DFT results

monoclinic AmOBr3 (C2/m) by r²SCAN+rVV10 → site moments (Am) 4.62 μB, site moments (O) -0.27 μB